With r2SCAN+U, we obtain for TiIn2F6 (space group P-3m1, no. 164) (remark: elastically unstable) a stiffness matrix element C11 of 23.3 GPa, a stiffness matrix element C12 of 33.9 GPa, a stiffness matrix element C13 of 15.0 GPa, a stiffness matrix element C33 of 38.2 GPa, a stiffness matrix element C44 of 13.6 GPa and a stiffness matrix element C14 of -0.1 GPa.
With DFT-r2SCAN, we obtain for cubic perovskite Rh3YB (221) a surface formation energy of 2.3 J/m^2.